Simulation summary

## AgOs2Pt2 [P-3m1, no. 164]
BEEF-vdW results
cell volume: 78.35 Å³
number of atoms in the cell: 5

## cadmium sulfide [I4/m, no. 87]
PBEsol results
cell volume: 472.1 Å³
number of atoms in the cell: 16
volume per atom: 29.51 Å³